Formula, Space group, Functional, Result
AuPtTaMg, #119, r²SCAN, volume of the conventional unit cell (32 atoms) 531.0 Å³; volume per atom 16.60 Å³
WTe3Se8, #166, r²SCAN+rVV10, "volume of the conventional unit cell (hexagonal axes, 36 atoms) 981.2 Å³"
TiMnRhPb, F-43m, vdW-DF3-opt1, volume of the conventional unit cell 243.7 Å³; number of formula units Z 4
ZnTi8Sb2, #12, PET-MAD-S 1.6 (machine-learned potential), volume of the conventional unit cell 389.6 Å³; number of formula units Z 2
PdSe, #166, optPBE-vdW, volume of the conventional unit cell (hexagonal axes) 245.1 Å³; number of formula units Z 6
ordered Ga0.4Al0.6As, #160, GGA-PBE, volume of the conventional unit cell (hexagonal axes) 708.8 Å³; number of atoms in the cell 30
CsZr6Se8, Pmm2, r²SCAN, volume of the conventional unit cell (15 atoms) 378.4 Å³
B32 InLi, -, optB86b-vdW, volume of the conventional unit cell 321.2 Å³; number of formula units Z 8
Zr6CN5, P-3m1, mBEEF, volume of the conventional unit cell (Z = 1) 145.4 Å³
anglesite (PbSO4), -, RPBE, volume of the conventional unit cell (24 atoms) 381.6 Å³
NiPdPtCo, #119, GGA-PBEsol, volume of the conventional unit cell 102.1 Å³; number of atoms in the cell 8; volume per atom 12.76 Å³
Mo3Nb2Se10, #8, rVV10, volume of the conventional unit cell 653.6 Å³; number of atoms in the cell 30; volume per atom 21.79 Å³